Simulation summary

* AgGeF6 in P-1: DFT (r2SCAN) 2p orbital population per F atom (occupied states) 5.6, band center ε_2p − E_VBM of occupied F states -2.88 eV